Computed values

When Ti2Ag (No. 139) (temperature: 600 K) is calculated with DFT-r2SCAN (remark: metallic, and in good metals electrons carry most of the heat; by r2SCAN, their part is 33 W/(m K) at 300 K; the lattice part leaves out scattering by electrons, so may be too high), the phonon thermal conductivity along the a axis is 5.5 W m⁻¹ K⁻¹, the LTC along the b-axis is 5.5 W m⁻¹ K⁻¹ and the κ_L,c is 2.6 W m⁻¹ K⁻¹.

We ran DFT-r2SCAN on a Sn substitutional on Sc in melt-quenched amorphous Sc40O60 (at.%) (site-mean value, E_F = 0 eV relative to the VBM, reservoirs gray Sn (α phase) and close-packed hexagonal Sc) (remark: the same calculation in HSE06 failed its lab check; a learned potential made the glass) and found that its formation energy in charge state +1 is 3.49 eV, its formation energy in charge state 0 is 6.91 eV and its formation energy in charge state -1 is 9.33 eV.

We ran DFT-HSE06 on YGeSbTe4 (No. 11) and found that its computed band gap is 0.90 eV.

We ran DFT (LDA) on AlAuB4 (P6/mmm) (at 6 GPa) and found that its electronic density of states near the Fermi level (within about 0.2 eV) is 0.143 states/eV per atom.